Hg₃Cl₂ (C2/m), start: r²SCAN | G0W0 from r2SCAN | least direct gap by G0W0 from r2SCAN: 2.67 eV | excess of the least direct gap over the band gap by G0W0 from r2SCAN: 0.31 eV
ordered PdSe₀.₅S₁.₅ (P1) | r2SCAN+rVV10 | density: 5.41 g/cm³ | energy above competing phases: 13 meV/atom | cohesive energy: 3.80 eV/atom
Sr6Pd3P5 (Cm) | DFT (r2SCAN) | volume: 26.8 Å³/atom
BaI3Br (Cm) | hybrid DFT (HSE06) | computed band gap: 2.62 eV
B₂NAs (P4̄m2), -2% biaxial strain in the (001) plane | hybrid DFT (HSE06) | computed band gap: 0.74 eV
Li2Zr5Se8 (C2/m) | r2SCAN, for the best-conducting or the mean polarisation | energy of the lowest plasmon for the best-conducting or the mean polarisation: 1.97 eV
MnO (Pa3̄) | r2SCAN+U | computed band gap: 1.25 eV; vs experiment: MnO (Fm-3m): band gap 3.7 eV
Cs₅AuSn₄ (P4̄m2) | hybrid DFT (HSE06) | computed least direct gap: 0.69 eV
YCl (R3̄m), ultrathin sheet, 1 layer | DFT-LDA (remark: doubtful: it includes the strain energy of another functional's geometry) | cleavage energy: 0.12 J/m2
Sr₂TiPbO₆ (P4mm) | DFT (PBE) | static dielectric constant: 30.5
HgIn2Se4 (I-4) | DFT (r2SCAN) | net magnetic moment: 0.00 μB/atom
Rb₂Pt₃Te₄ (Fmmm) | r2SCAN+rVV10 | hole mass in the heaviest direction: 3.19 mₑ | holes' distance to the next band at their edge: 0.67 eV | electrons' least distance to the next band, among the states near their edge: 0.83 eV | holes' least distance to the next band, among the states near their edge: 0.42 eV | mean mass of the heavier carrier: 0.53 mₑ
MgSiSe₃ (R3̄) | PET-OMAD-S (machine-learned potential) | shear modulus (Hill average): 31.36 GPa | Young's modulus (Hill average): 81.43 GPa | elastic constant C11: 122.0 GPa | elastic constant C12: 52.84 GPa | elastic constant C13: 38.89 GPa | elastic constant C33: 104.4 GPa
K₃CoO₄ (I4̄2m) | DFT (r2SCAN) | density: 2.78 g/cm³ | energy above competing phases: 69 meV/atom | cohesive energy: 3.68 eV/atom
Cs₂CdVBr₆ (Fm3̄m) | r2SCAN+U+rVV10 | computed band gap: 1.69 eV
Be7NbO9F (P2) | DFT (r2SCAN) | formation energy: -2.98 eV/atom
TiTc₂Ga (Fm3̄m) | DFT-LDA | formation energy: -0.28 eV/atom
HgZn₂S₃ (P3m1) | DFT (PBEsol) (remark: without LO-TO splitting) | highest zone-center phonon frequency: 335 cm-1
La(CN₂)Cl (P2₁/m) | DFT (PBE) | formation energy: -1.24 eV/atom
NaNi₃O₆ (Cmcm) | r2SCAN+U | density: 4.25 g/cm³
NbCu (P6₃/mmc) | DFT (PBEsol) (remark: doubtful) | density of states within about 0.2 eV of the Fermi level: 0.610 states/eV per atom | mean Fermi velocity: 2.825 10⁵ m/s
CsAg₃Re₄O₁₆ (C2) | DFT (r2SCAN) | computed band gap: 2.96 eV
LiNi2Sn2 (P-6m2) | DFT (PBEsol) | density: 8.01 g/cm³ | states at Fermi level: 0.43 per eV per atom
WTaC₂ (Imm2) | DFT (PBEsol) | computed band gap: 0.00 eV
LaBiSe (P4/nmm) | rev-vdW-DF2 | density: 8.06 g/cm³ | states at Fermi level: 0.096 per eV per atom
MnRhN (P4/mmm) | DFT (r2SCAN) | net magnetic moment: 0.00 μB/atom
ZrTe₅ (Cmcm), scheme: MBD-FI, parts: layers | HSE06+MBD-FI | exfoliation energy in HSE06+MBD-FI: 15.3 meV/Å²
BaMgHgAs₂ (Pnma) | r2SCAN+rVV10 | net magnetic moment: 0.00 μB/atom
BaMn3S4 (P2) | DFT (r2SCAN) | density: 3.54 g/cm³ | energy above competing phases: 54 meV/atom | cohesive energy: 4.35 eV/atom
Cs₂RbCl₃ (P4/mmm) | DD-r2SCANH with spin-orbit coupling | computed band gap: 8.58 eV
Lu3Mg3RhPd2 (P-62m) | DFT (PBE) | volume: 20.7 Å³/atom
LaCu₂Si₂ (I4/mmm) | DFT (PBEsol) | resistivity from phonons at 300 K (in the basal plane): 12.03 μΩ cm | resistivity from phonons at 300 K (along c): 11.58 μΩ cm | electron-phonon coupling constant λ: 0.249 | electrons' mean free path at 300 K: 13.92 nm